Simulation summary

Compound & Symmetry & Case & Theory & Remark & Result \\
\hline
ordered Mg₀.₅Hg₀.₅Te & R3m & interstitial O atom & r2SCAN+rVV10, against HSE06's band edges & - & acceptor level above the VBM 0.66 eV; depth of the deepest CTL from the closest band edge 0.36 eV \\
Zn₃RuI₈ & P6₃mc & substitutional Li impurity at the Zn site & r2SCAN+rVV10, against HSE06's band edges & - & acceptor level above the VBM 0.79 eV; depth of the deepest CTL from the closest band edge 0.79 eV; photon energy at the acceptor emission maximum 1.57 eV; classical capture barrier 3.74 eV \\
Y₂ScIrS₆ & P2₁/c & substitutional Ca impurity at the Y site & a hydrogen-like model (on r2SCAN's band mass) & a hydrogen-like estimate & acceptor level above the VBM 0.03 eV; depth of the deepest CTL from the closest band edge 0.03 eV \\